At the r2SCAN shifted to the HSE06 gap level, SiO2 (Pmmn) shows an onset of direct absorption at 1 per μm of 9.19 eV, a calculated onset above band gap of 1.90 eV, an onset of direct absorption at 10 per μm of 9.51 eV, a direct absorption at 589 nm of 0.00 per μm and an efficiency of an ideal solar cell 0.5 μm thick by direct absorption of 0.0 %.
According to DFT (PBEsol), MgAl2HfN4 (P2/m) has a volume of 9.6 Å³ per atom.
According to r2SCAN meta-GGA, Ba5Ru2O9Cl2 (P6_3/mmc, No. 194) has a shear modulus of 23.6 GPa, a Young's modulus of 62.2 GPa, a Poisson ratio of 0.32, a density of 4.96 g/cm³, a hydrostatic bulk modulus of 56.4 GPa and a universal anisotropy index of 1.4.
At the r2SCAN+U level, Sr2NiSbO6 (C2/m, No. 12) shows a plasma frequency of 0.23 eV, a rms Fermi velocity of 1.31 ×10⁵ m/s, a lowest plasma frequency of 0.17 eV, a highest plasma frequency of 0.32 eV, a resistivity times mean free path along best axis of 768 ×10⁻¹⁶ Ω m² and a spin polarisation of current of 100 %.
At the r2SCAN+rVV10 level, C16H20CoMo6N6O22 (P-1) shows a formation energy of -0.88 eV per atom.
At the r2SCAN meta-GGA level, Zr2CoGa3 (Cm, No. 8) shows a field gradient Vzz (Co) of 5.36 ×10²¹ V/m², a field gradient's asymmetry (Co) of 0.24, a quadrupole coupling size (Co) of 54.4 MHz and a highest NQR line (Co) of 11.6 MHz.
According to HSE06 hybrid DFT, mobile holes (h⁺) in thulium oxysulfide (Tm2O2S) (P-3m1, No. 164) has a Seebeck coefficient at 300 K (doping 1e+18 per cm³) of 617 μV/K, a Seebeck coefficient at 300 K (doping 1e+19 per cm³) of 419 μV/K, a Seebeck coefficient at 300 K (doping 1e+20 per cm³) of 226 μV/K and a Seebeck coefficient at 300 K (doping 1e+21 per cm³) of 57 μV/K.
At the r2SCAN meta-GGA level, La2MgGaN (P4/mmm, No. 123) shows a mean Bader charge (La) of 1.38 e, a mean Bader charge (Mg) of 1.43 e, a mean Bader charge (Ga) of -2.08 e and a mean Bader charge (N) of -2.10 e.
According to r2SCAN+U, MnGa2O4 (Fd-3m) has a rms displacement along one axis at 298 K (Mn) of 0.072 Å, a rms displacement along one axis at 298 K (Ga) of 0.065 Å and a rms displacement along one axis at 298 K (O) of 0.071 Å.
According to PET-MAD-S 1.6 (machine-learned potential), YScIn2N4 (P-42m, No. 111) has a formation energy of -0.92 eV per atom.
At the r2SCAN meta-GGA level, the 119Sn Mössbauer spectrum of CuSn(PO4)2 (P21/m) shows an isomer shift against CaSnO3 or SnO2 (Sn) of -0.08 mm/s, a quadrupole splitting (Sn) of -0.85 mm/s, a field gradient Vzz (Sn) of 10.0 ×10²¹ V/m² and a field gradient's asymmetry (Sn) of 0.41.
At the r2SCAN meta-GGA level, Ca2Au6Sn3 (P-62m, No. 189) shows a width of hyperbolic range of 0.00 eV and a mean interband ε2 from 800 to 2500 nm of 44.